Calculated properties

Within r2SCAN meta-GGA, CuN3Zr2 (R-3m, No. 166) is found to have a unit cell volume (hexagonal axes) of 238.1 Å³ and a number of atoms in the cell of 18.

Pb5STe5Zn (P3m1, No. 156) was studied in r2SCAN-L, where its unit cell volume equals 488.1 Å³, its number of formula units Z equals 1 and its volume per atom equals 40.68 Å³.